Simulation summary

compound & space group & system & theory & result \\
\hline
HgAgBr$_{4}$ & C2/m, monoclinic & - & r2SCAN+rVV10 & max. atomic-sphere spin moment m$_{s}$ 0.26 μ_B \\
Hg$_{2}$RbO$_{2}$ & P$\bar{1}$, triclinic & - & r2SCAN + SOC & magnitude of the valence-band spin splitting 0.00 meV; linear spin-splitting coefficient for holes 0.00 eV Å; SOC-induced conduction-band spin splitting 0.00 meV; linear spin-splitting coefficient of the conduction band 0.00 eV Å \\
Sn$_{4}$Am$_{3}$BiO$_{14}$ & R$\bar{3}$m, rhombohedral & - & r2SCAN meta-GGA & E$_{VBM}$ − E$_{VBM}$(opposite spin) 2.27 eV; conduction band edge splitting ΔE$_{c}$ between spin channels 1.08 eV \\
Ga$_{2}$ScN$_{3}$ & I4/mmm, tetragonal & - & r2SCAN meta-GGA & calculated band gap 1.3 eV \\
Sn$_{2}$RhCa & Cmcm, orthorhombic & - & r2SCAN meta-GGA & bulk modulus K 75 GPa \\
KVH$_{2}$P$_{2}$O$_{6}$ & Cmc2$_{1}$, orthorhombic & for T = 300 K & r2SCAN+U & median group speed of heat-carrying modes in the direction of best heat conduction 2.5 km/s \\
Cs$_{6}$H$_{3}$Br$_{2}$Cl & C2/m, monoclinic & - & r2SCAN+rVV10 & electron effective mass at 18° from [10$\bar{1}$] 0.58 m_0; electron effective mass perpendicular to that direction 0.53 m_0 \\
VTi$_{2}$B$_{4}$ & Immm, orthorhombic & - & r2SCAN meta-GGA & reflectivity (450 nm) 44 %; reflectivity (550 nm) 49 %; reflectivity (633 nm) 52 %; reflectivity (650 nm) 53 % \\